At the GGA-PBEsol level, SnGeTe (P4/nmm) shows a cell volume V of 153.0 Å³, a number of formula units Z of 2 and a volume per atom of 25.49 Å³.
At the GGA-PBE level, VNb3CN3 (Pmm2) shows a unit cell volume of 83.75 Å³ and a number of atoms in the cell of 8.
At the MACE-MPA-0 (machine-learned potential) level, Pd3Ni5 (I4/mmm) shows a volume of the unit cell of 203.6 Å³ and a number of atoms in the cell of 16.
At the SevenNet-l3i5 (machine-learned potential) level, Mo3Ti3C4Si2 (P3m1) shows a unit-cell volume (12 atoms) of 144.9 Å³.
At the vdW-DF3-opt1 level, Au2AgPSe4 (I-42m) shows a conventional cell volume (16 atoms) of 392.4 Å³.
At the r²SCAN level, SnSe3 (P4/nmm) shows a cell volume (8 atoms) of 210.3 Å³ and a volume per atom of 26.28 Å³.
At the PET-MAD-S 1.6 (machine-learned potential) level, PbSnSi (P3m1) shows a cell volume (Z = 2) of 189.4 Å³.
According to GGA-PBEsol, MgAg2GeTe4 (C2) has a cell volume V of 494.5 Å³ and a number of atoms in the cell of 16.
According to HSE, YPb2SbO6 (C2/m) has a unit cell volume (20 atoms) of 285.7 Å³.
At the r²SCAN level, Al3Ga2ZnTa2 (P-4m2) shows a volume of the conventional unit cell (8 atoms) of 123.4 Å³.
At the HSE level, HfP2S7 (P6222) shows a unit-cell volume of 4206 Å³, a number of atoms in the cell of 60 and a volume per atom of 70.10 Å³.
According to GGA-PBEsol, Pt2VTa (Fmmm) has a volume of the unit cell (16 atoms) of 237.5 Å³.
At the PET-OMAD-S (machine-learned potential) level, Zr4PN3 (Pm-3m) shows a unit cell volume of 107.8 Å³ and a number of formula units Z of 1.
According to PET-OMAD-S (machine-learned potential), w-AlN has a unit-cell volume (4 atoms) of 41.86 Å³.
According to r2SCAN+U, VB3O6 (C2/c) has a unit cell volume (40 atoms) of 436.4 Å³.
According to PET-OMATPES (a learned potential that was trained on r2SCAN), at its own relaxed structure and not DFT's, antifluorite Mg2Ge (Fm-3m) has a volume of the unit cell of 257.6 Å³ and a number of atoms in the cell of 12.